B4Y (space group P4/mbm) was studied in r2SCAN, where its total magnetic moment per atom equals 0.0 μB per atom.
Within r2SCAN, ordered Y3In0.75Al0.25 (space group P4/mmm) is found to have a total magnetic moment per atom of 0.4 μB per atom.
Within r2SCAN+rVV10, NpSbTe4 (space group C2/m) is found to have a total magnetic moment per atom of 0.0 μB per atom.
Within r2SCAN, CuF8Sr2 (space group C2/m) is found to have a total magnetic moment per atom of 0.1 μB per atom.
Within r2SCAN+rVV10, Br4Cl2Np (space group P-1) is found to have a total magnetic moment per atom of 0.0 μB per atom.
EuH2K3O10Si3 (space group Pnma) was studied in r2SCAN, where its total magnetic moment per atom equals 0.3 μB per atom.
Within r2SCAN+rVV10, Fe2Rb4S5 (space group P-1) is found to have a total magnetic moment per atom of 0.0 μB per atom.
Co5Au2Ga2 (space group I4/mmm) was studied in r2SCAN (remark: the magnetic order is undecided), where its total magnetic moment per atom equals 0.9 μB per atom.
CrV3O10 (space group P-4m2) was studied in r2SCAN+U+rVV10, where its total magnetic moment per atom equals 0.1 μB per atom.
Pd2MnSn (space group Fm-3m) was studied in vdW-DF-cx, where its total magnetic moment per atom equals 1.0 μB per atom. Experiment gives it a saturation moment per atom of 1.06 μB (L2_1).
LiFe5O8 (space group P4332) was studied in r2SCAN+U, where its total magnetic moment per atom equals 0.4 μB per atom. Experiment gives it a saturation moment per atom of 0.34 μB (absolute saturation, 0 K).
Within r2SCAN, Cs2MgO4Zr (space group I-4) is found to have a total magnetic moment per atom of 0.0 μB per atom.
FeO6Ru3 (space group Cmmm) was studied in r2SCAN+U, where its total magnetic moment per atom equals 0.2 μB per atom.
Within r2SCAN+rVV10, Zr6Al6Sn2C9 (space group P-3m1) is found to have a total magnetic moment per atom of 0.0 μB per atom.
Within r2SCAN, Fe3Pt5 (space group Ibam) is found to have a total magnetic moment per atom of 1.5 μB per atom.
Within r2SCAN, CoPd2 (space group Immm) is found to have a total magnetic moment per atom of 0.9 μB per atom.
Within HSE06, CaF8Li2Zr (space group P-1) is found to have a total magnetic moment per atom of 0.0 μB per atom.
Within PBEsol, F6Li2MoNa (space group R-3) (under uniaxial strain of +3% in the [0001] direction, other dimensions fixed) is found to have a total magnetic moment per atom of 0.3 μB per atom.
Al3Sc2V (space group R-3m) was studied in r2SCAN, where its total magnetic moment per atom equals 0.0 μB per atom.
Within mBEEF, Pd3V (space group Fmmm) is found to have a total magnetic moment per atom of 0.4 μB per atom.
Within HSEsol, Ag3O4V (space group Cc) is found to have a total magnetic moment per atom of 0.0 μB per atom.
Within r2SCAN, ScMg2Au3 (space group P-3m1) is found to have a total magnetic moment per atom of 0.0 μB per atom.
Within r2SCAN+rVV10, CdSnSb2 (space group Pmma) is found to have a total magnetic moment per atom of 0.0 μB per atom.
Within r2SCAN, the CoFeGaRh (110) surface (space group F-43m) (4.1 Å slab) is found to have a total magnetic moment per atom of 1.3 μB per atom.